[r²SCAN+rVV10] Sn5SbTe4 (I4/mmm), 119Sn Mössbauer parameters: ⟨δ⟩ relative to CaSnO3 or SnO2 = 3.25 mm/s
[DFT (r2SCAN)] Sc2TiNi2 (Immm): CIELAB lightness L* = 78, a* = 4, colour coordinate b* = 3, C*ab = 5
[r²SCAN+U] YScCr2O8 (F222): vibrational free energy at 50 K = 70 meV/atom, vibrational free energy at 100 K = 68 meV/atom, vibrational free energy at 200 K = 59 meV/atom, vibrational free energy at 298 K = 42 meV/atom, vibrational free energy at 600 K = -44 meV/atom, vibrational free energy at 1000 K = -214 meV/atom
[DFT (r2SCAN)] CaMoSe4 (I41/a): crystallographic density Dx = 4.487 g cm⁻³, mean nearest-neighbor separation = 2.447 Å, unit-cell parameter a = 6.476 Å, lattice constant c = 15.95 Å, average distance from the Ca site to its 8 nearest neighbors = 3.149 Å
[r²SCAN+rVV10] FeS (Cmme): electric field gradient (EFG) Vzz at iron nuclei = 4.33 ×10²¹ V/m², ηQ(Fe) = 0.82, electric field gradient (EFG) Vzz at sulfur nuclei = -1.69 ×10²¹ V/m², ηQ(S) = 0.71, S NQCC (absolute value) = 2.83 MHz, highest zero-field quadrupole resonance frequency of the S nuclei = 1.53 MHz
[r²SCAN+rVV10] C14H8N6Ni2 (C2/c): E_VBM − E_VBM(opposite spin) = 0.08 eV, CBM offset between the two spin channels = 0.04 eV
[DFT (r2SCAN)] AuAsO4 (C2/c): average distance from the As site to its 4 nearest neighbors = 1.711 Å
[r²SCAN+rVV10 with HSE06 band edges] MAX-phase Ti2AlN(0001)/monoclinic Zn2V2O7(021) interface (remark: this method failed a lab check: a barrier's change between two metals on one substrate): n-type barrier height = 0.267 eV, p-type barrier height = 3.19 eV
[DFT (r2SCAN)] Mg14HfBi (P-6m2): N(EF) with SOC = 0.49 per eV per atom
[MACE-MPA-0 (machine-learned potential)] Mn2FePd6 (Fmmm), under +4.5% shear between [100] and [010] (remark: not the ground state): strain energy per atom = 8.011 meV/atom, shear stress = 3.789 GPa
[DFT (r2SCAN)] Sr3Ag7Zn2 (R-3m): heat of formation = -0.2 eV atom⁻¹
[r²SCAN+rVV10] C4H8CuF2N2O2 (P21/c): elastic tensor component C44 = 12.8 GPa, elastic tensor component C55 = 13.4 GPa, elastic tensor component C66 = 9.6 GPa, elastic tensor component C15 = -6.8 GPa, elastic tensor component C25 = -9.6 GPa, elastic tensor component C35 = -6.3 GPa
[r²SCAN+rVV10] C10H10ClN3O2S (Cc): nitrogen 2p occupation number per atom = 3.5, DOS-weighted average of E − E_VBM over occupied N 2p states = -4.79 eV, sulfur 3p occupation number per atom = 1.6, DOS-weighted average of E − E_VBM over occupied S 3p states = -7.49 eV, chlorine 3p occupation number per atom = 5.0, DOS-weighted average of E − E_VBM over occupied Cl 3p states = -3.56 eV
[DFT (LDA)] TaW2Ti (Imm2): mean density of states in a window of roughly ±0.4 eV centred on EF = 0.923 states/eV per atom
[r²SCAN+rVV10] C9H12BrNO3S (P-1): hole mass 6° off the a-axis = 2.0 m_e, m* of holes at 7° from the c-axis = 11 m_e
[r²SCANh] Ag2MgGeSe4 (I-4): static dielectric constant κ = 9